Simulation summary

Hf3UN4 in Pm-3m by hybrid DFT (HSE06) -> unit-cell volume (8 atoms) 96.76 Å³, volume per atom 12.10 Å³
Ga2AlN3 in R3 by AM05 -> cell volume (hexagonal axes) 402.3 Å³, number of formula units Z 6
AlGa3Sb3P in R3m by optB88-vdW -> unit cell volume (hexagonal axes) 667.4 Å³, number of atoms in the cell 24
Pb4S2SeTe in Pm by PET-OMat-S (machine-learned potential) -> unit cell volume (8 atoms) 249.3 Å³
Sb4Se3S3 in Pmc21 by r²SCAN+rVV10 -> cell volume V 518.2 Å³, number of formula units Z 2, volume per atom 25.91 Å³
HfMo2N2 in Immm by PET-MAD-S 1.6 (machine-learned potential) -> conventional cell volume 119.6 Å³, number of atoms in the cell 10
tetragonal BaTiO3 in P4mm by PBE+U -> unit-cell volume (5 atoms) 66.99 Å³
pyrite-type CdS2 in Pa-3 by WC -> cell volume V (Z = 4) 247.5 Å³